Simulation summary

| Formula | Symmetry | Case | Functional | Remark | Calculated bandgap of the photodiode absorber [eV] |
|---|---|---|---|---|---|
| Al32O47 | P2, monoclinic | wavelength: 193, thickness: 2000, diameter: 50, bias: 3, gap: HSE06, bands: semilocal | HSE06, without spin-orbit coupling | - | 4.37 |
| Li2Ag4PbBr8 | P-3m1, trigonal | wavelength: 266, thickness: 1200, diameter: 40, bias: 3, gap: HSE06, bands: semilocal | HSE06, with r²SCAN's spin-orbit correction | - | 2.98 |
| half-Heusler YPdSb | - | wavelength: 580, thickness: 600, diameter: 10, bias: 0.5, gap: HSE06, bands: semilocal, shift: 0.11 | HSE06, with r²SCAN's spin-orbit correction and a shift set by hand | with an input set by hand | 0.47 |